| Formula | Symmetry | Method | Volume-normalized absorption cross section of a small nanosphere in water (400–700 nm) [μm²/μm³] | Volume-normalized absorption cross section of a small nanosphere in water (700–1350 nm) [μm²/μm³] |
|---|---|---|---|---|
| Al2Sn5Sr5 | C2/m | DFT-r2SCAN | 19 | 5.8 |
| Mn3Ru4Al | Pmmm | DFT-r2SCAN | 10 | 4.1 |
| AlCaFe2 | Pmma | DFT-r2SCAN | 20 | 6.6 |
| CuZn2Zr | F-43m | DFT-r2SCAN | 14 | 6.7 |
| indium | I41/acd | DFT-r2SCAN | 4.9 | 1.1 |
| C2GeNb4Sn | P-6m2 | DFT-r2SCAN | 13 | 5.2 |
| AcB2CoFe | I-4m2 | DFT-r2SCAN | 17 | 5.9 |
| CaNiSi3 | I4mm | DFT-r2SCAN | 12 | 5.4 |
| LaRh4Sr | F-43m | DFT-r2SCAN | 17 | 3.2 |
| AgAlGa | C2/m | DFT-r2SCAN | 7.2 | 2.6 |
| rock-salt LuTe | Fm-3m | r2SCAN+rVV10 | 35 | 11 |
| Cu3Sn | Pm-3m | DFT-r2SCAN | 24 | 2.3 |
| Cu2Pd8Sc | C2/m | DFT-r2SCAN | 15 | 3.9 |
| Y4Pd12Zn | Im-3m | DFT-r2SCAN | 12 | 2.7 |
| GaMg2Zn | Amm2 | DFT-r2SCAN | 7.3 | 2.9 |
| Fe3MnTa4 | P4/mmm | DFT-r2SCAN | 9.2 | 4.2 |
| NiSe3Te | C2/m | DFT-r2SCAN | 18 | 4.7 |
| AlAuY2 | Amm2 | DFT-r2SCAN | 29 | 5.7 |
| AuRhZr6 | Pm-3 | DFT-r2SCAN | 15 | 3.5 |
| CTe5Y5 | C2/m | r2SCAN+rVV10 | 8.0 | 1.7 |
| Ca2TlN | Cmcm | DFT-r2SCAN | 26 | 4.3 |
| Ir2SnY2 | Immm | DFT-r2SCAN | 14 | 7.7 |
| Al5GaZr2 | Pbam | DFT-r2SCAN | 15 | 6.1 |
| Ca2Pt3AgGe4 | P-4m2 | DFT-r2SCAN | 31 | 5.0 |